rhombohedral Cd$_{4}$Zn$_{3}$S$_{6}$Se (R3m, rhombohedral) by DFT-r2SCAN => conventional cell volume (hexagonal axes, 42 atoms) 976.3 Å³
V2Se5 (Pmmn) by HSE06+D3(BJ) => cell volume 373.8 Å³, number of atoms in the cell 14
hexagonal NaAgS (P6$_{3}$/mmc, hexagonal) by DFT-r2SCAN => unit cell volume 120.6 Å³, number of atoms in the cell 6
triclinic C$_{7}$H$_{4}$N$_{2}$F$_{2}$ (P$\bar{1}$, triclinic) by r2SCAN+rVV10 => unit-cell volume 312.9 Å³, number of formula units Z 2, volume per atom 10.43 Å³